Calculated properties

- TaNiTi2 in P4/mmm: PET-OMat-S (machine-learned potential) lowest zone-centre optic mode frequency (negative when imaginary) 108.3 cm^-1
- B2NP in P3m1, +1% biaxial strain in the (10-10) plane: N12 lowest zone-centre optic mode frequency (negative when imaginary) 285.3 cm^-1
- Ba2ScRuO6 in Fm-3m: PBEsol (remark: not the ground state) lowest zone-centre optic mode frequency (negative when imaginary) 116.4 cm^-1
- Y2LuAlO in P4/mmm, at 15 GPa: PBEsol lowest zone-centre optic mode frequency (negative when imaginary) 135.1 cm^-1
- Cs2MgPb in Cmcm: SOGGA lowest zone-centre optic mode frequency (negative when imaginary) 31.06 cm^-1
- RbY2InS4 in P-6m2, -1% (11-20) biaxial strain: r2SCAN lowest zone-centre optic mode frequency (negative when imaginary) 38.66 cm^-1, average high-frequency dielectric constant 5.736, zero-frequency electronic refractive index (directional average) 2.395
- BaCaZn2Al2 in P-3m1: HSE06 lowest zone-centre optic mode frequency (negative when imaginary) 63.43 cm^-1
- K2Li2Cd2Se3S in C2, in the unit cell of Rb2Li2Cd2Se3S: PBEsol lowest zone-centre optic mode frequency (negative when imaginary) 42.80 cm^-1, average high-frequency dielectric constant 5.112, zero-frequency electronic refractive index (directional average) 2.261
- ordered CdS0.8Te0.2 in I-4m2: SevenNet-0 (machine-learned potential) lowest zone-centre optic mode frequency (negative when imaginary) 31.44 cm^-1
- Hf2FeAl in P4/mmm: PBEsol lowest zone-centre optic mode frequency (negative when imaginary) 84.41 cm^-1
- Pt7Te in Fm-3m: PBEsol lowest zone-centre optic mode frequency (negative when imaginary) 27.07 cm^-1, EPC constant λ 1.185, conduction-electron mean free path at 300 K 1.509 nm
- SiAsS in P-1, -1.2% axial strain in the [100] direction: HSE06+D3 lowest zone-centre optic mode frequency (negative when imaginary) 115.5 cm^-1
- Ba2BiSb2 in Immm: r2SCAN lowest zone-centre optic mode frequency (negative when imaginary) 52.07 cm^-1
- PbN3Cl in P2_1/m: PBEsol lowest zone-centre optic mode frequency (negative when imaginary) 33.42 cm^-1, average high-frequency dielectric constant 5.478, zero-frequency electronic refractive index (directional average) 2.341
- Mg4ZrAg in P4/mmm: PET-MAD-S 1.6 (machine-learned potential) lowest zone-centre optic mode frequency (negative when imaginary) 69.75 cm^-1
- TiP2O6F2 in P-3: HSE06+D3 lowest zone-centre optic mode frequency (negative when imaginary) 69.98 cm^-1
- VGeP in P4/nmm: HISS lowest zone-centre optic mode frequency (negative when imaginary) 136.8 cm^-1
- BSi2Sb in I-42d: SevenNet-0 (machine-learned potential) lowest zone-centre optic mode frequency (negative when imaginary) 70.14 cm^-1
- RuIr2Cu in P4/mmm: PET-OMat-S (machine-learned potential) lowest zone-centre optic mode frequency (negative when imaginary) 107.7 cm^-1
- FeSi-type ruthenium monosilicide in P2_13: r2SCAN lowest zone-centre optic mode frequency (negative when imaginary) 165.9 cm^-1
- Hg2Zn2Se3Te in Cm, +2.4% (001) biaxial strain: PBEsol lowest zone-centre optic mode frequency (negative when imaginary) 25.38 cm^-1
- Ni2PbO4 in Fd-3m: HSE06 lowest zone-centre optic mode frequency (negative when imaginary) 107.7 cm^-1
- CaAuLi in Imm2: HSE06 lowest zone-centre optic mode frequency (negative when imaginary) 52.26 cm^-1
- Mg3Sc4Al in P4/mmm: PBEsol lowest zone-centre optic mode frequency (negative when imaginary) 95.49 cm^-1